Compound, Symmetry, Case, measured, Method, Remark, Result
C1 Co2 Nb4, No. 227, -, -, r2SCAN, -, states at the Fermi level per eV per atom of its element (Nb 4d) 0.58; states at the Fermi level per eV per atom of its element (Co 3d) 1.12; states at the Fermi level per eV per atom of its element (C 2p) 0.071
Ba2AuP, Fm-3m, -, -, r2SCAN+rVV10, -, isochoric specific heat at 298 K 0.194 J/(g K)
N, No. 71, at 3 GPa, N2 (solid) at ambient pressure: refractive index = 1.22 (4 K), HSE06+BSE, -, binding energy of the lowest direct exciton 5.163 eV; energy of the lowest bright exciton 7.457 eV; onset of strong absorption (10 per μm) 7.339 eV; reflectance at 589 nm 4.220 %; refractive index at 589 nm 1.517
C2/m TaSb2(001) on F-43m AlAs(100), -, -, -, r2SCAN+rVV10, this method failed a lab check: work of separation, work of separation 1.77 J/m²